* monoclinic MgZn<sub>3</sub>S<sub>2</sub>Se<sub>2</sub> (space group No. 6): RPBE unit cell volume 385.1 Å³, number of formula units Z 2, volume per atom 24.07 Å³